{"formula": "SrSbS2F", "sg": "No. 2", "case": "point defect S_F, site 2i at 0.0 0.25 1.0", "xc": "r2SCAN+rVV10 with HSE06 band edges", "remark": "further charges may be stable", "E(3+/1+) - E_VBM [eV]": 0.41, "E_CBM - E(3+/1+) [eV]": 1.65, "E(1+/1-) - E_VBM [eV]": 1.45, "E_CBM - E(1+/1-) [eV]": 0.61}
{"formula": "Li2Sb", "sg": "No. 190", "case": "p-type conduction", "xc": "r2SCAN + spin-orbit coupling", "remark": "The undoped crystal's own electrons and holes change the coefficient by 10 μV/K or more up to 10²¹ per cm³ at 300 K, up to 10²¹ at 600 K and up to 10²¹ at 900 K, and the second set's often at heavier doping and lower temperature too. Those values, of which some even have their sign reversed, hang on the overlap, and on giving electrons and holes the same relaxation time. r2SCAN can close a real gap. HSE06 gives these bands no gap", "thermoelectric power at 300 K and a carrier density of 1e+18 cm⁻³ [μV/K]": 9, "thermoelectric power at 300 K and a carrier density of 1e+19 cm⁻³ [μV/K]": 9, "thermoelectric power at 300 K and a carrier density of 1e+20 cm⁻³ [μV/K]": 11, "thermoelectric power at 300 K and a carrier density of 1e+21 cm⁻³ [μV/K]": -3}
{"formula": "Ba2PdGa7", "sg": "No. 115", "xc": "r2SCAN meta-GGA", "formation energy per atom [eV per atom]": -0.54}
{"formula": "Mg2Ga2Te2Se3", "sg": "P-3m1", "xc": "SevenNet-l3i5+D3(BJ) (machine-learned potential)", "formation energy per atom [eV per atom]": -0.68}